Simulation summary

| Compound | Symmetry | Theory | Result |
|---|---|---|---|
| tetragonal Sr$_{4}$CuO$_{5}$ | P4$_{2}$/mmc | DFT (r2SCAN) | cell volume V 314.6 Å³; number of formula units Z 2; volume per atom 15.73 Å³ |
| cubic ZrO2 | Fm-3m | DFT (r2SCAN) | cell volume V 131.8 Å³; number of formula units Z 4 |
| triclinic Ca$_{10}$LiIn | P-1 | DFT-PBEsol | cell volume V (12 atoms) 439.6 Å³ |
| monoclinic Bi$_{4}$TeSe$_{5}$ | Cm | BEEF-vdW | cell volume V 658.8 Å³; number of atoms in the cell 20 |
| orthorhombic PtPdSi$_{2}$ | Pmc2$_{1}$ | r2SCAN+SOC | cell volume V 119.3 Å³; number of formula units Z 2 |
| Ag4TeSeS6 | Pm | DFT-PBEsol | cell volume V 254.3 Å³; number of formula units Z 1 |
| Y3Rh2PtZn3 | P-62m | DFT (r2SCAN) | cell volume V (Z = 1) 170.9 Å³ |
| Co3N2 | I4/mmm | DFT-PBEsol | cell volume V 87.22 Å³; number of formula units Z 2; volume per atom 8.722 Å³ |
| Cu | - | DFT-PBEsol | cell volume V (4 atoms) 45.34 Å³; volume per atom 11.34 Å³ |
| trigonal TiO$_{2}$ | P321 | DFT-PBEsol | cell volume V 273.8 Å³; number of atoms in the cell 27 |
| RaAg2GeS4 | P3121 | r2SCAN+rVV10 | cell volume V 592.1 Å³; number of formula units Z 3 |
| rhombohedral CuAlS$_{2}$ | R3m | DFT (r2SCAN) | cell volume V (hexagonal axes, Z = 3) 221.8 Å³ |